[HSE06] Al1 P1 S1 Zn1 in No. 160: volume of the unit cell (hexagonal axes) = 242.5 Å³, number of formula units Z = 3
[PBE] Al in No. 191: volume of the unit cell (3 atoms) = 51.49 Å³
[PBEsol] SiGe5N8 in R-3m: volume of the unit cell (hexagonal axes, 42 atoms) = 405.7 Å³, volume per atom = 9.659 Å³
[Buckingham (force field)] O2 Ti1 in No. 152: volume of the unit cell = 192.6 Å³, number of atoms in the cell = 9
[PBEsol] Cu3 In1 in No. 187: volume of the unit cell (4 atoms) = 57.03 Å³
[rev-vdW-DF2] Hf2 S2 Sn1 Te6 Ti1 in No. 10: volume of the unit cell = 344.8 Å³, number of atoms in the cell = 12
[PBEsol] CdMg3S3Se in R3m: volume of the unit cell (hexagonal axes) = 574.8 Å³, number of formula units Z = 3
[r²SCAN+U] F3 Li1 V1 in No. 161: volume of the unit cell (hexagonal axes, 30 atoms) = 326.4 Å³
[MACE-MPA-0 (machine-learned potential)] YS2 in Immm: volume of the unit cell = 270.5 Å³, number of atoms in the cell = 12
[r²SCAN+D4] Au12 S5 Se2 in No. 3: volume of the unit cell (19 atoms) = 477.5 Å³
[PBEsol] Sn1 Ta1 in No. 139: volume of the unit cell (8 atoms) = 176.4 Å³
[PET-MAD-S 1.6 (machine-learned potential)] C1 Ge4 Sn1 in No. 156: volume of the unit cell (Z = 1) = 126.1 Å³